DFT results

r2SCAN+D4 predicts that HoICl2 (space group C2/m, no. 12) has a barrier to sliding of 2.02 meV/Å² and a barrier to sliding, at the harder gap if there are two of 2.02 meV/Å².

PBEsol gives TiSrN2 (space group I-42d, no. 122) a hole mass (harmonic mean over directions) of 1.260 m_e, an elastic constant C11 of 232.2 GPa, an elastic constant C12 of 73.58 GPa, an elastic constant C13 of 85.57 GPa, an elastic constant C33 of 89.78 GPa and an elastic constant C44 of 53.80 GPa.

HSE06+SOC gives valence-band holes in tritin tetroxide (space group P42/mbc, no. 135) a Seebeck coefficient at 300 K (doping 1e+18 per cm³) of 628 μV/K, a Seebeck coefficient at 300 K (doping 1e+19 per cm³) of 430 μV/K, a Seebeck coefficient at 300 K (doping 1e+20 per cm³) of 240 μV/K and a Seebeck coefficient at 300 K (doping 1e+21 per cm³) of 84 μV/K.

r2SCAN gives CoNa5O2Se (space group P4/mmm, no. 123) a field gradient Vzz (Co) of 6.42 ×10²¹ V/m², a field gradient's asymmetry (Co) of 0.00, a quadrupole coupling size (Co) of 65.2 MHz, a highest NQR line (Co) of 14.0 MHz, a field gradient Vzz (O) of 0.51 ×10²¹ V/m² and a field gradient's asymmetry (O) of 0.00.

r2SCAN+U gives V3TiO8 (space group Cc, no. 9) a calculated least direct gap of 0.86 eV.

r2SCAN+U+rVV10 gives MoLiFr2I6 (space group Fm-3m, no. 225) an electron density of states mass of 0.74 m_e, an effective density of conduction states at 300 K of 1.6e+19 per cm³, a distance to the next conduction band of its spin of 0.33 eV, a hole mass of 1.1 m_e, a hole density of states mass of 4.1 m_e and an effective density of valence states at 300 K of 2.1e+20 per cm³.

r2SCAN shifted to the HSE06 gap gives SrCeAg2F8 (space group Pmmm) a calculated onset above band gap of 0.16 eV, an onset of direct absorption at 10 per μm of 1.91 eV, a direct absorption at 589 nm of 4.4 per μm and an efficiency of an ideal solar cell 0.5 μm thick by direct absorption of 24.2 %.

r2SCAN gives IrAg2F7 (space group C2/c, no. 15) an electron effective mass of 4.70 m_e.